When the radium lead fluoride RaPb2F6 [No. 71] is calculated with r2SCAN+rVV10, the unit cell volume is 331.2 Å³ and the number of formula units Z is 2.

We ran r2SCAN+rVV10 on the tantalum zirconium germanide Ta2ZrGe6 [No. 21] and found that its unit cell volume (Z = 2) is 298.5 Å³.

We ran HISS on KMg2Cd2Bi3 intermetallic [No. 166] and found that its unit cell volume (hexagonal axes, Z = 3) is 780.5 Å³.

When Rh [I4/mmm] is calculated with GFN1-xTB (tight binding), the unit cell volume is 29.11 Å³ and the number of atoms in the cell is 2.